Computed values

Compound, Symmetry, Case, Method, Remark, Result
tetragonal Sc-Pt-Al compound ScPt5Al2, I4/mmm, at the lattice parameters of YPt5Al2, HSE06, without LO-TO splitting, maximum zone-center phonon frequency (no LO-TO splitting) 337 cm⁻¹
monoclinic Er(OH)2Cl, P21/m, -, r2SCAN+rVV10, -, rigidity modulus 34.7 GPa; elastic modulus 88.1 GPa; lateral contraction ratio ν 0.27; D_calc 5.78 g/cm3; bulk modulus 57.9 GPa; elastic anisotropy (universal index) 2.4
ScAl3 (111) covered by Al (111), -, -, r2SCAN+rVV10, -, work of separation 1.99 J m-2; minimum distance across the interface d_min 2.65 Å; work function difference (Al minus ScAl3) -0.332 eV
TaCo3Ga2, P-3m1, -, r2SCAN, -, color coordinate L* 75; CIELAB a* 1; b* coordinate in CIELAB colour space -1; chroma C* 1
orthorhombic Sr-Ag-In compound Sr3Ag2In9, Immm, -, r2SCAN, -, rigidity modulus 27.2 GPa; elastic modulus 68.3 GPa; lateral contraction ratio ν 0.25; D_calc 6.78 g/cm3; bulk modulus 46.1 GPa; elastic anisotropy (universal index) 0.39
monoclinic HfVSi2O7, C2, -, PET-OMat-S (machine-learned potential), -, Hill-averaged shear modulus G_H 72.11 GPa; VRH Young's modulus 186.3 GPa; VRH Poisson's ratio 0.292; longitudinal acoustic velocity (polycrystalline average) 7.011 km/s; polycrystalline transverse sound velocity 3.801 km/s; Debye temperature from elastic constants 551.1 K
tetragonal Fe-Co compound Fe3Co, P4/mmm, -, r2SCAN, -, rigidity modulus 108 GPa; elastic modulus 273 GPa
Y3TaO7, P-1, -, r2SCAN+SOC, -, valence-band spin splitting Δ_v 0.00 meV; VB spin-splitting coefficient α 0.00 eV Å; spin-orbit-induced spin splitting in the conduction band 0.00 meV; k-linear conduction-band spin-splitting coefficient 0.00 eV Å
BaBe2N2, I4/mcm, -, r2SCAN, -, specific heat at constant volume at 298 K 0.434 J/(g K)
monoclinic MgSn2Se4 (magnesium tin selenide), C2, -, r2SCAN+rVV10 shifted to the HSE06 gap, -, refractive index at 589 nm for light polarized at 15° to a 3.28; refractive index for 589 nm light polarised parallel to the b-axis 3.41; principal index of refraction at λ = 589 nm with vibration direction 21° from c 3.71
orthorhombic ErBiGeO5, Pbca, -, r2SCAN, -, electron mass parallel to the c-axis 0.50 m_0; electron effective mass along b 0.57 m_0; electron mass parallel to the a-axis 0.59 m_0
trigonal SrPtAsO6, P312, -, r2SCAN, -, Curie temperature 86 K; magnetic ordering temperature in the mean-field approximation 178 K; Curie–Weiss temperature 178 K; energy width of the spin-wave spectrum 150 meV
tetragonal V-Cr-Ru compound V5CrRu2, I4/mmm, -, r2SCAN, -, average QTAIM atomic volume of V 10.9 Å^3; average QTAIM atomic volume of Cr 13.7 Å^3; average QTAIM atomic volume of Ru 18.0 Å^3
cubic Cs2CuScI6 (cesium copper scandium iodide), Fm-3m, -, r2SCAN+rVV10, -, NN Cu–I separation 2.85 Å; NN Sc–I separation 2.89 Å; NN Cs–I separation 4.06 Å
tetragonal CoMnN2 (cobalt manganese nitride), I-42d, -, r2SCAN, -, volume scaling exponent of the magnetic moment 1.76; bulk modulus 170 GPa
monoclinic SrHfGe2O7, C2, -, r2SCAN, -, computed band gap E_g 4.54 eV
V12Cu3Ga4AlN4, R3, -, PBEsol, -, D_calc 7.12 g/cm3; decomposition energy (negative if stable) -41 meV per atom; Fermi-level density of states 0.47 per eV per atom
monoclinic Ca3NiSb3 (calcium nickel antimonide), C2/m, -, r2SCAN+rVV10, -, main component V_zz of the EFG tensor at Ni 1.45 ×10²¹ V/m²; quadrupole asymmetry parameter for nickel 0.11; magnitude of the Ni quadrupole coupling constant 5.67 MHz; highest Ni NQR frequency 2.84 MHz
triclinic Sr2B5O9(OH)·H2O, P1, -, r2SCAN, -, energy above the convex hull 0.0 meV per atom; cohesion energy 5.98 eV atom⁻¹; D_calc 3.23 g/cm3
monoclinic ordered In1.25Ga0.25Al0.5NP, Pm, -, PET-OMAD-S (machine-learned potential), -, formation enthalpy -0.21 eV atom⁻¹
Hf2SnS2Se4, P3m1, +1% uniaxial strain along [11-20], HSE06+D3(BJ), without LO-TO splitting, maximum zone-center phonon frequency (no LO-TO splitting) 343 cm⁻¹
SnPb2CGe2, I-4m2, +5.4% shear strain between [001] and [110], PBEsol, -, DOS within ~0.2 eV of E_F 0.294 states/eV per atom; E_strained − E_unstrained 7.328 meV per atom; shear stress 1.668 GPa
Cu0.9Ag0.1InTe2, I-42d, randomly substituted solid solution, r2SCAN+rVV10, -, mixing energy 1.7 meV per atom; regular-solution coefficient of the mixing energy 0.075 eV per shared site; D_calc 6.03 g/cm3; excess volume relative to Vegard's law 0.0 %
Sr3Ag3Al8, Immm, -, r2SCAN, -, resistivity–mean free path product along the worst axis 25.6 ×10⁻¹⁶ Ω m²